Calculated properties

Within r2SCAN, a random alloy of CaSr3IrO6 in R-3c is found to have a mean nearest neighbour distances (Ca–O) of 2.54 Å and a mean nearest neighbour distances (Sr–O) of 2.60 Å. The 193Ir Mössbauer spectrum of monoclinic CaCd2IrO6 in P21/c, No. 14 was studied in r2SCAN, where its isomer shift against Ir metal (Ir) equals 0.93 mm/s. Within r2SCAN+rVV10, glassy (Al2O3)0.299(TiO2)0.312(MgO)0.195(SiO2)0.195 (remark: a learned potential made the glass) is found to have a density of 3.221 g/cm³, a Young's modulus of 125.514 GPa, a mean coordination of the cations of 4.706, a mean bond length of 1.857 Å and a formation energy of -3.161 eV/atom. Within r2SCAN, the Nb 3d XPS peak of orthorhombic perovskite SrNbO3 (reference: niobium, in space group 229) is found to have a binding energy from the Fermi level of 204.71 eV, a binding energy shift of 2.41 eV, an initial state part of the shift of 2.92 eV and a screening part of the shift of -0.51 eV. Within r2SCAN+rVV10 shifted to the HSE06 gap, orthorhombic HfSnS3 in Pnma, No. 62 is found to have a calculated onset above band gap of 0.49 eV, an onset of direct absorption at 10 per μm of 2.92 eV, a direct absorption at 589 nm of 0.80 per μm and an efficiency of an ideal solar cell 0.5 μm thick by direct absorption of 17.2 %. orthorhombic Mg8AgAl2 in Immm, No. 71 was studied in r2SCAN, where its electrons per atom (filled shells, Ag 4d) equals 9.9, its band centre from the Fermi level (filled shells, Ag 4d) equals -5.54 eV, its electrons per atom (filled shells, Al 3p) equals 3.8 and its band centre from the Fermi level (filled shells, Al 3p) equals -2.50 eV. tetragonal WFe2Pt in P4/mmm, No. 123 was studied in r2SCAN, where its nearest neighbours (Fe–Pt) equals 2.63 Å and its nearest neighbours (W–Fe) equals 2.63 Å. tetragonal NaBa4CuO4(CO3)2 in I-42m, No. 121 was studied in r2SCAN, where its field gradient Vzz (C) equals 3.08 ×10²¹ V/m² and its field gradient's asymmetry (C) equals 0.10. Gd2CBr2 in P-3m1 was studied in r2SCAN+rVV10 shifted to the HSE06 gap, where its refractive index at long wavelengths equals 2.80, its electronic permittivity equals 7.84, its refractive index at 589 nm equals 2.56, its birefringence at long wavelengths equals 0.475, its birefringence at 589 nm equals 0.219 and its onset of direct absorption at 1 per μm equals 1.05 eV. cubic NbMoRuCo in F-43m, No. 216 (-2.4% axial strain in the [111] direction) was studied in PBEsol, where its magnetic moment equals 0.09 μB per atom. In experiments on InCl (P213), a = 12.373 Å (β (yellow, cubic)). alpha-indium(I) chloride in P213, No. 198 was studied in optB88-vdW, where its lattice constant a equals 12.379 Å. Within HSE06, cubic MgMnF6 in Fm-3m, No. 225 (up-up-down-down magnetic structure) is found to have a largest spin moment on one atom of 2.830 μB. Within r2SCAN, Ag2PbGeS4 in Ama2 is found to have a highest polar longitudinal frequency of 401 cm-1. rhombohedral BaGa in R-3m, No. 166 (-3% axial strain in the [11-20] direction) was studied in PBEsol, where its lowest optical phonon at the zone centre (negative if imaginary) equals 25.94 cm⁻¹. Within r2SCAN, monoclinic Ac2AgSbO6 in C2/m, No. 12 is found to have an electron mass (along b) of 0.33 m_e, an electron mass (at 20° from [101]) of 0.38 m_e and an electron mass (at 14° from [10−1]) of 0.41 m_e. Holes in AgBiOS in P4/nmm was studied in HSE06+SOC, where its Seebeck coefficient at 900 K (doping 1e+18 per cm³) equals 706 μV/K, its Seebeck coefficient at 900 K (doping 1e+19 per cm³) equals 534 μV/K, its Seebeck coefficient at 900 K (doping 1e+20 per cm³) equals 338 μV/K and its Seebeck coefficient at 900 K (doping 1e+21 per cm³) equals 158 μV/K. Within BLYP, the (11-20) surface of BaAgF6 in R-3m (3.8 Å film) is found to have a surface energy of 0.23 J/m². monoclinic Tl5BiTe4 in C2/m, No. 12 was studied in r2SCAN, where its calculated band gap equals 0.58 eV. Within r2SCAN+D3(BJ)-ATM, tetragonal Bi2VSbO8 in I-4, No. 82 (at p = 5 GPa) is found to have a mean electronic relative permittivity of 5.976, a long-wavelength refractive index (mean over directions) of 2.445 and a birefringence (extraordinary less ordinary index) of -0.096. Within r2SCAN, Pd6Cu5Se in Immm is found to have a states at the Fermi level per eV per atom of its element (Pd 4d) of 0.29, a states at the Fermi level per eV per atom of its element (Cu 3d) of 0.14 and a states at the Fermi level per eV per atom of its element (Se 4p) of 0.62. orthorhombic CuClF in Pmmn, No. 59 was studied in r2SCAN+rVV10, where its formation energy equals -1.27 eV per atom. monoclinic Ca3EuN2I2 in Pm, No. 6 was studied in r2SCAN, where its nearest neighbours (Ca–N) equals 2.50 Å, its nearest neighbours (Eu–N) equals 2.55 Å and its nearest neighbours (Ca–I) equals 3.25 Å. monoclinic PbZrCl6 in C2/m, No. 12 was studied in r2SCAN+rVV10, where its electron mass (at 4° from [101]) equals 0.91 m_e, its electron mass (at 6° from [10−1]) equals 4.8 m_e and its electron mass (along b) equals 12 m_e. Within rVV10, triclinic C10H15N3O8 in P1, No. 1 (at p = 4 GPa) is found to have a calculated smallest direct gap of 4.060 eV. Within r2SCAN, orthorhombic WCrAl in Pnma, No. 62 is found to have a nearest neighbours (Cr–Al) of 2.61 Å and a nearest neighbours (W–Cr) of 2.61 Å. tetragonal RhPb2 in I4/mcm, No. 140 was studied in r2SCAN, where its bulk modulus equals 92 GPa. Within HSE06, cubic NaLi3Ni4F12 in Im-3, No. 204 is found to have a calculated least direct gap of 6.36 eV. Within LDA, Ti4Sn2CP in P-6m2 (2 + 2 superlattice) is found to have a density of states within about 0.4 eV of the Fermi level of 0.616 states/eV per atom. Within HSE12, rhombohedral HfTi2Cr2N5 in R3m, No. 160 (+2.4% biaxial (0001) strain at constant perpendicular cell length) is found to have a calculated band gap of 0.00 eV. tetragonal Cs2LiCu5Se6 in P42/nnm, No. 134 was studied in r2SCAN, where its density equals 5.45 g/cm³, its energy above competing phases equals 19 meV/atom, its cohesive energy equals 3.34 eV/atom and its states at Fermi level equals 0.63 per eV per atom. I_As in zinc-blende indium arsenide in F-43m, No. 216 was studied in DD-RSH-CAM (remark: further charges may be stable), where its transition level above valence band (+2/+1) equals 0.46 eV, its transition level below conduction band (+2/+1) equals 0.01 eV, its transition level above valence band (+1/0) equals 0.47 eV and its transition level below conduction band (+1/0) equals 0.00 eV. CaMg2Sb2O8 in P-3 was studied in r2SCAN, where its volume equals 16.1 Å³ per atom.